Computed values

With r²SCANh, we obtain for Ca8Sn2Te9 (space group R-3m) a volume of the unit cell (hexagonal axes) of 1916 Å³ and a number of atoms in the cell of 57.
Calculations on D03-ordered AlFe3 with DFT (r2SCAN) yield a volume of the unit cell (16 atoms) of 193.6 Å³.
With DFT-PBEsol, we obtain for SnZnSbP (space group Cc) a volume of the unit cell of 420.5 Å³ and a number of atoms in the cell of 16.
With DFT-PBE, we obtain for Ti3Si3N8 (space group P-6) a volume of the unit cell of 172.6 Å³, a number of formula units Z of 1 and a volume per atom of 12.33 Å³.